Pt5Rh2 (#12) by DFT (r2SCAN) → volume of the conventional unit cell 208.5 Å³, number of formula units Z 2
WTeO6 (P21/c) by DFT (PBEsol) → volume of the conventional unit cell (16 atoms) 197.3 Å³, volume per atom 12.33 Å³
YHf2B6 (P6/mmm) by PET-OMat-S (machine-learned potential) → volume of the conventional unit cell 95.31 Å³, number of atoms in the cell 9
Be3CdSe2Te2 (#6) by DFT (PBEsol) → volume of the conventional unit cell 177.6 Å³, number of atoms in the cell 8, volume per atom 22.20 Å³
Cd4S3O (#215) by SevenNet-l3i5 (machine-learned potential) → volume of the conventional unit cell (8 atoms) 189.0 Å³
ErPdSn (Pnma) by DFT (PBE) → volume of the conventional unit cell (12 atoms) 263.3 Å³, volume per atom 21.94 Å³
PtCoSc4 (#15) by DFT (r2SCAN) → volume of the conventional unit cell (Z = 4) 478.8 Å³
Y2Th3MoO12 (P4/nbm) by DFT (r2SCAN) → volume of the conventional unit cell (36 atoms) 497.9 Å³, volume per atom 13.83 Å³